Simulation summary

- Y2MgIr5B2 in P4/mbm: r2SCAN meta-GGA energy above the convex hull 25 meV atom⁻¹, cohesive energy (E_coh) 6.56 eV atom⁻¹, DOS at the Fermi level 0.29 per eV per atom, γ_band 6.9 mJ/(mol K²), volumetric mass density 13.45 g/cm³, DFT+SOC formation energy -0.740 eV atom⁻¹
- rhombohedral SrIrCuGa in R3m, rhombohedral: r2SCAN meta-GGA energy above the convex hull 58 meV atom⁻¹, cohesive energy (E_coh) 4.31 eV atom⁻¹, DOS at the Fermi level 0.47 per eV per atom, γ_band 4.40 mJ/(mol K²), volumetric mass density 8.02 g/cm³, DFT+SOC formation energy -0.389 eV atom⁻¹